Simulation summary

tetragonal Sc<sub>2</sub>SeN [P4/mmm, no. 123] was studied in GGA-PBE, where its conventional cell volume equals 64.84 Å³ and its number of formula units Z equals 1.

Within r2SCAN meta-GGA, tetragonal Nb<sub>2</sub>W [I4/mmm, no. 139] is found to have a volume of the unit cell (Z = 2) of 103.3 Å³.

cubic LiZrIrSn [F-43m, no. 216] was studied in HSE06 hybrid DFT, where its unit cell volume equals 266.3 Å³ and its number of atoms in the cell equals 16.

cubic HfGe<sub>2</sub>N<sub>4</sub> [Fd-3m, no. 227] was studied in PET-OMat-S+D3(BJ) (machine-learned potential), where its conventional cell volume equals 629.2 Å³, its number of atoms in the cell equals 56 and its volume per atom equals 11.24 Å³.

monoclinic Al<sub>3</sub>B<sub>5</sub>N<sub>6</sub>Sb<sub>2</sub> [Pm, no. 6] was studied in r²SCAN+rVV10, where its conventional cell volume equals 210.3 Å³ and its number of atoms in the cell equals 16.

Within r2SCAN meta-GGA, monoclinic Nd<sub>3</sub>Dy(BO<sub>3</sub>)<sub>4</sub> [Pm, no. 6] is found to have a cell volume V of 229.2 Å³ and a number of formula units Z of 1.

Within r2SCAN meta-GGA, triclinic Lu<sub>7</sub>AgGe<sub>4</sub>O<sub>20</sub> [P1, no. 1] is found to have a cell volume V of 853.1 Å³, a number of formula units Z of 2 and a volume per atom of 13.33 Å³.

AsFCl2 [Cm] was studied in DFT-LDA (remark: doubtful: it relaxed to a cell whose proportions differ from the given one's by over 8%), where its unit cell volume (Z = 2) equals 176.2 Å³.

Within HSE06 hybrid DFT, Mg4CdHgTe6 [P1] is found to have a conventional cell volume (Z = 1) of 410.5 Å³.

rhombohedral Ni<sub>2</sub>Se<sub>3</sub> [R-3m, no. 166] was studied in rVV10, where its unit cell volume (hexagonal axes, Z = 3) equals 270.1 Å³.

hexagonal Ta<sub>2</sub>V<sub>3</sub>Si [P6<sub>3</sub>/mmc, no. 194] was studied in r2SCAN meta-GGA, where its volume of the conventional unit cell (Z = 2) equals 174.7 Å³.

Bi2MnSnS6 [P-1] was studied in r²SCAN+rVV10, where its unit cell volume equals 447.4 Å³ and its number of formula units Z equals 2.

Within r²SCANh, rhombohedral Sr<sub>6</sub>ScGa(BO<sub>3</sub>)<sub>6</sub> [R-3, no. 148] is found to have a unit cell volume (hexagonal axes, 96 atoms) of 1136 Å³.

tetragonal Ti<sub>4</sub>HfC<sub>4</sub> [I4/m, no. 87] was studied in OFR2, where its unit cell volume equals 210.5 Å³ and its number of formula units Z equals 2.

triclinic PmCd<sub>2</sub>F<sub>7</sub> [P-1, no. 2] was studied in r²SCAN+rVV10, where its unit cell volume (Z = 6) equals 763.2 Å³.

orthorhombic Rb<sub>2</sub>SiSb<sub>2</sub> [Ibam, no. 72] was studied in r²SCAN+rVV10, where its volume of the unit cell equals 770.8 Å³, its number of atoms in the cell equals 20 and its volume per atom equals 38.54 Å³.

Within HSE06 hybrid DFT, hexagonal SrPtO<sub>3</sub> [P6<sub>3</sub>/mmc, no. 194] is found to have a unit cell volume (Z = 2) of 140.5 Å³ and a volume per atom of 14.05 Å³.

orthorhombic CsTl<sub>3</sub>Te<sub>2</sub> [Immm, no. 71] was studied in r²SCAN+rVV10, where its unit cell volume equals 942.7 Å³ and its number of formula units Z equals 4.

cubic Ta<sub>3</sub>Cu [Pm-3m, no. 221] was studied in PET-OMAD-S (machine-learned potential), where its cell volume V equals 64.80 Å³ and its number of formula units Z equals 1.

Within revPBE, rhombohedral TlBiTe<sub>2</sub> [R-3m, no. 166] is found to have a unit cell volume (hexagonal axes) of 453.2 Å³, a number of atoms in the cell of 12 and a volume per atom of 37.77 Å³.

LiLaPd2 [Pmmn] was studied in r2SCAN meta-GGA, where its unit cell volume (8 atoms) equals 162.0 Å³.

cubic MgHfPd<sub>2</sub> [Fm-3m, no. 225] was studied in SCAN, where its unit cell volume (16 atoms) equals 264.5 Å³.

Within MACE-MPA-0 (machine-learned potential), tetragonal NbGe<sub>2</sub> [I4/mmm, no. 139] is found to have a conventional cell volume (6 atoms) of 100.2 Å³.

Within GGA-PBEsol, orthorhombic TiCo<sub>2</sub>CuAl<sub>2</sub> [Amm2, no. 38] is found to have a unit cell volume of 146.5 Å³, a number of atoms in the cell of 12 and a volume per atom of 12.21 Å³.